Simulation summary

orthorhombic Sc₃Os₂Si₃ (space group Cmcm) | r2SCAN meta-GGA | volume of the conventional unit cell (32 atoms): 540.5 Å³
monoclinic Sc₂NO (space group C2/c) | r²SCAN+D3(BJ) | volume of the conventional unit cell: 352.7 Å³ | number of atoms in the cell: 32
hexagonal SrZnOTe (space group P6₃mc) | HSE06 hybrid DFT | volume of the conventional unit cell: 189.2 Å³ | number of formula units Z: 2 | volume per atom: 23.65 Å³
cubic elemental cadmium (space group Fm3̄m) | SevenNet-0 (machine-learned potential) | volume of the conventional unit cell (4 atoms): 90.63 Å³
trigonal PbSiCSn (space group P3m1) | PET-MAD-S 1.6 (machine-learned potential) | volume of the conventional unit cell: 178.8 Å³ | number of atoms in the cell: 8
InScCu4 (space group F-43m) | optB88-vdW | volume of the conventional unit cell (24 atoms): 355.0 Å³
half-Heusler ZrNiBi | PET-OMat-S (machine-learned potential) | volume of the conventional unit cell: 247.2 Å³ | number of atoms in the cell: 12 | volume per atom: 20.60 Å³
cubic palladium (space group Fm3̄m) | r2SCAN meta-GGA | volume of the conventional unit cell: 59.95 Å³ | number of atoms in the cell: 4
orthorhombic Al₆P₅As (space group Pmm2) | PET-OMAD-S (machine-learned potential) | volume of the conventional unit cell (Z = 1): 250.1 Å³
tetragonal Hg₂SnSiP₄ (space group I4̄) | DFT (PBEsol) | volume of the conventional unit cell (16 atoms): 365.9 Å³ | volume per atom: 22.87 Å³
rhombohedral yttrium oxide bromide (space group R3̄m) | r²SCAN+D3(BJ) | volume of the conventional unit cell (hexagonal axes, 18 atoms): 374.6 Å³ | volume per atom: 20.81 Å³
tetragonal ordered Zr₀.₅Ti₀.₅O₂ (space group I4̄m2) | DFT (PBE) | volume of the conventional unit cell (12 atoms): 158.5 Å³